Simulation summary

r²SCAN+rVV10 gives CsPbF₃(100) with a TiN(100) overlayer a shortest distance across of 2.10 Å. r²SCAN+rVV10 predicts that BaCu₂O₂(100) with a Ti(0001) overlayer has a shortest distance across of 1.91 Å and an interface dipole of 2.58 eV. r²SCAN+rVV10 gives Fd-3m YNi2(100) on Pm-3m Sr3BiN(100), fit 2 a shortest distance across of 1.85 Å and an interface dipole of 1.82 eV. r²SCAN+rVV10 gives BaGeO₃(001) with a ScSb(100) overlayer a shortest distance across of 2.11 Å and an interface dipole of 2.55 eV. r²SCAN+rVV10 gives Sb₂Se₃(101) with a RuB₂(110) overlayer a shortest distance across of 1.94 Å and an interface dipole of 0.04 eV. r²SCAN+rVV10 predicts that Bi₂OS₂(001) with a Pt₃Ge₂(001) overlayer has a shortest distance across of 2.32 Å. r²SCAN+rVV10 gives AlGaAs₂(100) [zincblende (110)] with a Co₂MnGe(110) overlayer a shortest distance across of 2.33 Å and an interface dipole of 0.554 eV. r²SCAN+rVV10 gives Fm-3m LaSe(100) on Pm-3m KMgH3(110) a shortest distance across of 2.30 Å and an interface dipole of -0.34 eV.